At the LDA level, potassium azide in P4/mmm shows a lowest optical phonon at the zone centre (negative if imaginary) of 102.0 cm⁻¹.

According to r2SCAN, TiCo₃B₂ in P6/mmm has a field gradient Vzz (Ti) of -2.27 ×10²¹ V/m², a field gradient's asymmetry (Ti) of 0.00, a quadrupole coupling size (Ti) of 13.6 MHz, a highest NQR line (Ti) of 2.91 MHz, a field gradient Vzz (Co) of 3.66 ×10²¹ V/m² and a field gradient's asymmetry (Co) of 0.04.

According to r2SCAN+rVV10, non-crystalline Sn₀.₁₃Ge₀.₀₅Sb₀.₀₆Se₀.₇₆ (remark: a learned potential made the glass; this method failed its lab check; its conductivities tend to be low) has a Allen-Feldman thermal conductivity at 300 K of 0.140 W/(m K) and a thermal diffusivity at 300 K of 0.107 mm²/s.

According to r2SCAN, Mg2PdBi2 in Ibam has a nearest neighbours (Mg–Pd) of 2.75 Å and a nearest neighbours (Pd–Bi) of 2.84 Å.

At the HSE06 level, Ca on Al's site in Ca3Al2As4 in C2/c shows a transition level above valence band (0/-1) of 0.01 eV and a transition level below conduction band (0/-1) of 1.72 eV.

According to r2SCAN+rVV10, OsTlOCl₄ in C2/m (+1% isotropic strain within the (100) plane) has a lowest optical phonon at the zone centre (negative if imaginary) of 41.89 cm⁻¹.

According to r2SCAN+rVV10, a 3C-Ag (100)/C-type Lu₂Si₂O₇ (110) junction (remark: this method failed a lab check: work of separation) has a work of separation of 0.692 J/m².

According to a model fitted to full electron-phonon transport (PBEsol, on bands fitted to HSE06's, with spin-orbit coupling), MgHg₂CdGe₂Si₂P₈ in P4̄ (carriers: holes) (remark: not converged) has a best power factor with holes, as a mean over directions, by a model fitted to full matrix elements of 11 μW/(cm K²).

According to HSE06, an aluminum-on-hafnium substitution next to a magnesium-on-hafnium substitution in hafnium zirconate in Pc (ordered alloy structure) (remark: the host may rearrange around Al_Hf–Mg_Hf(0); the host may rearrange around Mg_Hf(0)) has a binding energy (positive if they attract) (between neutral defects) of 1.49 eV.

At the r2SCAN+U level, Mg₃MnO₄ in Pm3̄m shows a volume of 10 Å³/atom.

At the r2SCAN level, BaPt₂ZnIn in I4̄m2 shows a states at the Fermi level per eV per atom of its element (Ba 5d) of 0.44, a states at the Fermi level per eV per atom of its element (Pt 5d) of 0.28, a states at the Fermi level per eV per atom of its element (Zn 3d) of 0.006, a states at the Fermi level per eV per atom of its element (In 5s) of 0.092 and a states at the Fermi level per eV per atom of its element (In 5p) of 0.63.

At the r2SCAN+SOC level, Ta₄Ir₅Sb₅ in I4̄ (remark: The undoped crystal's own electrons and holes change the coefficient by 10 μV/K or more up to 10¹⁸ per cm³ at 900 K, and the second set's often at heavier doping and lower temperature too. Those values hang on the gap, and on giving electrons and holes the same relaxation time. HSE06 gives these bands a gap of 1.53 eV) shows a undoped Seebeck coefficient (600 K) of -351 μV/K and a undoped Seebeck coefficient (900 K) of -274 μV/K.

According to r2SCAN, C₇H₈O₃S in P2₁2₁2₁ has a r2SCAN gap without the coupling of 3.73 eV.

At the r2SCAN level, HfNbO₄ in P2₁/c shows a volume of 11 Å³/atom.

At the r2SCAN level, PdAuF₅ in P1̄ shows a bulk over shear modulus of 2.10, a longitudinal sound speed of 3.10 km/s, a transverse sound speed of 1.67 km/s, a mean sound speed of 1.87 km/s, a Debye temperature of 225 K and a minimum lattice thermal conductivity of 0.59 W/(m K).

At the r2SCAN level, SrBPO5 in P3121 (at 300 K) shows a frequency below which heat is carried in 100 nm grains (50%) of 182 cm-1 and a frequency below which heat is carried in 100 nm grains (90%) of 678 cm-1.

At the r2SCAN level, GdCo₄B in P6/mmm shows an elastic constant (C11) of 242 GPa, an elastic constant (C12) of 114 GPa, an elastic constant (C13) of 106 GPa, an elastic constant (C33) of 305 GPa and an elastic constant (C44) of 76.7 GPa.

According to HSE06, cubic NaWO₃ has a calculated band gap of 0.0 eV.

At the r2SCAN+rVV10 level, a rhombohedral CaGa₂As₂ (112̄0)/tetragonal Cu₂HgSiTe₄ (001) junction shows a work of separation of 0.73 J/m², a shortest distance across of 2.30 Å and an interface dipole of -0.52 eV.

According to r2SCAN, V₆MnGa in Pm3̄ (remark: metallic, and in good metals electrons carry most of the heat) has a bulk over shear modulus of 1.72, a longitudinal sound speed of 6.61 km/s, a transverse sound speed of 3.78 km/s, a mean sound speed of 4.20 km/s, a Debye temperature of 530 K and a minimum lattice thermal conductivity of 1.4 W/(m K).

At the r2SCAN level, Ta₂RhRu in P4/mmm (cell parameters taken from Ta₂RhCo) shows a density of states within about 0.2 eV of the Fermi level of 0.877 states/eV per atom, a mean Fermi velocity of 4.536 10⁵ m/s, a Drude plasma energy (mean over directions) of 7.037 eV, a Drude plasma energy (in the basal plane) of 7.550 eV, a Drude plasma energy (along c) of 5.878 eV and a resistivity times mean free path, ρλ (mean over directions) of 6.096 10⁻¹⁶ Ω m².

At the r2SCAN+rVV10 level, MgZnSn2As4 in I-4 shows an electrons per atom (filled shells, Zn 3d) of 10, a band centre from the valence band top (filled shells, Zn 3d) of -6.79 eV, an electrons per atom (filled shells, Sn 5s) of 1.3, a band centre from the valence band top (filled shells, Sn 5s) of -7.94 eV, an electrons per atom (filled shells, Sn 5p) of 2.2 and an electrons per atom (filled shells, As 4s) of 1.7.

At the vdW-DF3-opt1 level, Ge₂TiCl₈ in C2/m (remark: doubtful: it includes the strain energy of another functional's geometry) shows a formation energy of -1.3 eV/atom.

At the HSE06 level, a magnesium-on-hafnium substitution next to a strontium-on-hafnium substitution in monoclinic hafnium(IV) oxide in P2₁/c (remark: the host may rearrange around Mg_Hf–Sr_Hf(0); the host may rearrange around Sr_Hf(0)) shows a binding energy (positive if they attract) (Mg_Hf(0) + Sr_Hf(0) → Mg_Hf–Sr_Hf(0)) of 1.31 eV.

According to r2SCAN, FrTl(SO₄)₂ in R3̄ has a field gradient Vzz (Fr) of 10.6 ×10²¹ V/m², a field gradient's asymmetry (Fr) of 0.00, a field gradient Vzz (Tl) of -2.64 ×10²¹ V/m², a field gradient's asymmetry (Tl) of 0.00, a field gradient Vzz (S) of -2.56 ×10²¹ V/m² and a field gradient's asymmetry (S) of 0.00.

According to r2SCAN+rVV10 with HSE06 band edges, MoTe₂ monolayer contacted by Ag (100) (remark: this method failed a lab check: a barrier's change between two contacts, against spectra) has an electron barrier of 0.460 eV and a hole barrier of 0.916 eV.

According to r2SCAN, Tm₂H₄S in R3̄m has a mean Bader basin volume (Tm) of 13.3 Å³, a mean Bader basin volume (H) of 7.1 Å³ and a mean Bader basin volume (S) of 23.0 Å³.

At the r2SCAN+rVV10 shifted to the HSE06 gap level, K6O2BrCl in Cmmm shows a refractive index at long wavelengths of 1.62, an electronic permittivity of 2.63, a refractive index at 589 nm of 1.69, a birefringence at long wavelengths of 0.005, a birefringence at 589 nm of 0.006 and an onset of direct absorption at 1 per μm of 2.38 eV.

At the r2SCAN level, CuInGa₄O₈ in F4̄3m shows a density of states within about 0.4 eV of the Fermi level of 0.469 states/eV per atom, a highest zone-centre vibration of the computed cell of 722.9 cm⁻¹ and a largest spin moment on one atom of 0.077 μB.

According to HSE06+SOC, p-type conduction in CuScTe₂ in R3m has a Seebeck coefficient at 600 K (doping 1e+18 per cm³) of 231 μV/K, a Seebeck coefficient at 600 K (doping 1e+19 per cm³) of 274 μV/K and a Seebeck coefficient at 600 K (doping 1e+20 per cm³) of 115 μV/K.

According to r2SCAN, La2Ag4ZnGa3 in P-4m2 has a bulk modulus of 82 GPa.

At the r2SCAN level, Hf₃Pd₂Cu₂As₄ in Pm shows a states at the Fermi level per eV per atom of its element (Hf 5d) of 0.78, a states at the Fermi level per eV per atom of its element (Pd 4d) of 0.24, a states at the Fermi level per eV per atom of its element (Cu 3d) of 0.095, a states at the Fermi level per eV per atom of its element (As 4s) of 0.016 and a states at the Fermi level per eV per atom of its element (As 4p) of 0.15.